DFT results

Q: What does GGA-PBEsol give for ordered Mg₀.₂₅Cd₀.₅Zn₀.₂₅O (Cm)?
A: The volume of the unit cell (16 atoms) is 220.3 Å³ and the volume per atom is 13.77 Å³.

Task: estimate the r2SCAN+U result for Ni₃IrO₅ (Pmn2₁).
Answer: unit cell volume (72 atoms) 698.4 Å³

Task: estimate the r²SCAN result for Y₃AlO (R3̄m).
Answer: unit cell volume (hexagonal axes) 315.4 Å³ and number of atoms in the cell 15

Q: What does r²SCAN give for Ni2PdGe2 (P4/nmm)?
A: The cell volume V (10 atoms) is 148.6 Å³.

Q: What does HSE give for K₃NaN₄F₂ (Cm)?
A: The unit cell volume is 347.0 Å³ and the number of formula units Z is 2.

Q: What does GGA-PBEsol give for AgGaTe2 (R3m)?
A: The unit cell volume (hexagonal axes, 12 atoms) is 365.0 Å³.

Task: estimate the GGA-PBEsol result for spinel cadmium aluminum selenide.
Answer: cell volume (56 atoms) 1268 Å³

Q: What does r²SCAN give for BaPbTi₂O₆ (Amm2)?
A: The unit cell volume is 256.2 Å³ and the number of formula units Z is 2.

Task: estimate the r2SCAN+rVV10 result for Ba₄MnCu₄Al (P2₁/m).
Answer: cell volume (Z = 2) 613.2 Å³

Task: estimate the r²SCAN result for Ba₂AgRuO₅ (P4/mmm).
Answer: unit cell volume (Z = 1) 137.3 Å³

Task: estimate the r²SCAN result for LiZnSiB₆ (Cmce).
Answer: conventional cell volume 806.4 Å³ and number of formula units Z 8

Task: estimate the r²SCAN result for BeZn₂CdTe₄ (P4̄2m).
Answer: conventional cell volume (8 atoms) 228.4 Å³